Simulation summary

tetragonal Ge$_{2}$MnPd$_{7}$ (I4/mmm) by r²SCAN => electrons per atom (filled shells, Mn 3d) 5.4, band centre from the Fermi level (filled shells, Mn 3d) -3.04 eV, electrons per atom (filled shells, Pd 4d) 9.3, band centre from the Fermi level (filled shells, Pd 4d) -3.12 eV, electrons per atom (filled shells, Ge 4s) 1.4, band centre from the Fermi level (filled shells, Ge 4s) -9.53 eV
monoclinic AgAu$_{6}$Zr (C2/m) by r²SCAN => electrons per atom (filled shells, Zr 4d) 3.1, band centre from the Fermi level (filled shells, Zr 4d) -3.14 eV, electrons per atom (filled shells, Ag 4d) 9.9, band centre from the Fermi level (filled shells, Ag 4d) -4.48 eV, electrons per atom (filled shells, Au 5d) 9.7, band centre from the Fermi level (filled shells, Au 5d) -4.66 eV